formula	space group	functional	result
orthorhombic ordered Hf0.5Zr0.25Ti0.25O2	Pmm2, #25	SevenNet-0 (machine-learned potential)	unit cell volume (12 atoms) 133.1 Å³
trigonal GeSn2S2Se4	P3m1, #156	rVV10	unit cell volume 223.1 Å³; number of atoms in the cell 9
johachidolite CaAlB3O7	-	r2SCAN meta-GGA	cell volume (48 atoms) 407.5 Å³
Na2BaNBr	P4/mmm	DFT (PBEsol)	unit cell volume 123.3 Å³; number of atoms in the cell 5
orthorhombic W2MoReTe8	Pmm2, #25	rev-vdW-DF2	volume of the unit cell 304.9 Å³; number of atoms in the cell 12
Bi2GaAlSb4	I-42m	DFT (PBEsol)	conventional cell volume 563.3 Å³; number of formula units Z 2
tetragonal BaMg4Ga2Al	P4/mmm, #123	PET-OMAD-S (machine-learned potential)	unit cell volume 196.6 Å³; number of formula units Z 1; volume per atom 24.58 Å³
triclinic LiAgAu2Cl8	P-1, #2	PBE+D3(BJ)	unit cell volume (12 atoms) 280.0 Å³
MgCd4ZnSe6	Pm	DFT-LDA	volume of the conventional unit cell (Z = 1) 311.8 Å³
BiMg2O2(PO4)	Cmcm	r²SCAN+rVV10	unit cell volume 486.0 Å³; number of formula units Z 4
Ag2CdGeS3Se	Cm	r2SCAN meta-GGA	conventional cell volume 380.4 Å³; number of atoms in the cell 16
tetragonal NiAgIr6	P4/mmm, #123	DFT (PBEsol)	unit-cell volume 111.8 Å³; number of formula units Z 1